DFT results

We ran DFT-r2SCAN on AgMg(SO4)2 [P21/c] and found that its site-averaged Ag spin moment (incl. induced contributions) is 1 Bohr magnetons.
We ran r2SCAN+rVV10 on Cs$_4$KCuO$_2$S [P4/mmm] and found that its energy above hull (E$_{hull}$) is 48 meV/atom, its cohesive energy (E$_{coh}$) is 3.07 eV per atom and its calculated density is 3.94 g/cm^3.
We ran DFT-r2SCAN on Ni$_2$InSn$_2$ [Pmmn] and found that its Drude plasma frequency is 4.79 eV, its rms band velocity at the Fermi level is 7.34 ×10⁵ m/s, its resistivity–mean free path product (ρλ) is 17.3 ×10⁻¹⁶ Ω m², its smallest principal plasma frequency is 3.45 eV, its plasma frequency along the direction where it is highest is 5.34 eV and its best-axis ρλ is 14.1 ×10⁻¹⁶ Ω m².
When B19 MoRh [Pmma] (-2.4% uniaxial strain along [100]) is calculated with DFT-r2SCAN, the lattice parameter a is 4.302 angstrom, the lattice constant b is 2.754 angstrom, the lattice parameter c is 4.857 angstrom, the calculated density is 11.48 g/cm^3, the average nearest-neighbor distance is 2.664 angstrom and the min. Mo–1NN distance is 2.664 angstrom.
When NaAl2WO6 [C2/c] is calculated with r2SCAN+U shifted to the HSE06 gap, the calculated onset energy in excess of the band gap E$_g$ is 0.13 eV, the threshold energy for direct absorption of 10 per micrometer is 4.69 eV, the direct absorption coefficient at 589 nm is 0.00 per μm and the photovoltaic efficiency limit of a 0.5 μm film from direct optical transitions is 5.3 %.
We ran r2SCAN+rVV10 on glassy In$_{0.7}$Mg$_{0.3}$O$_{1.35}$ (remark: a learned potential made the glass) and found that its mass density (ρ) is 6.07 g/cm^3.
We ran DFT-r2SCAN on LaCoNiSi$_2$ [I-4m2] and found that its unscreened Drude plasma energy is 4.55 eV, its minimum Drude plasma frequency over polarization directions is 4.07 eV, its lowest plasmon energy is 15.43 eV, its total solar absorptance of an opaque surface is 50 %, its T$_{lum}$ (film thickness 10 nm) is 37 % and its width of the hyperbolic region is 0.00 eV.
When IrPd$_5$Zn$_6$ [Cmmm] is calculated with DFT-r2SCAN, the real part of the dielectric function at 633 nm is -3.8 and the imaginary dielectric function ε$_2$(633 nm) is 14.
When layered caesium antimony iodide is calculated with r2SCAN+rVV10, the energy above hull (E$_{hull}$) is 0.0 meV/atom, the cohesive energy (E$_{coh}$) is 2.53 eV per atom, the calculated density is 4.69 g/cm^3 and the SOC-corrected formation energy is -1.016 eV per atom.
When scandium trialuminide [P6$_3$/mmc] is calculated with DFT-r2SCAN, the electron-phonon interaction constant λ$_{el}$-ph is 0.40, the partial λ of the lowest three phonon branches relative to λ$_{tot}$ is 34 %, the superconducting critical temperature T$_c$ is 0.43 K, the superconducting critical temperature T$_c$ (anisotropic calculation) is 0.71 K, the superconducting transition temperature from the McMillan formula is 0.51 K and the Allen–Dynes T$_c$ is 0.52 K.
When ordered CdGa$_4$Sb$_4$Te$_{0.5}$S$_{0.5}$ [Pm] is calculated with DFT-HSE06, the atomic volume is 29.1 Å3/atom.
We ran DFT-r2SCAN on a V$_{S}$[0] center in HP2-silicon(IV) sulfide (in the sulfur-rich limit, 4e position at fractional coordinates 0.26, 0.14, 0.25) and found that its unrelaxed defect formation energy is 3.42 eV and its change in total magnetic moment is 0.0 Bohr magnetons.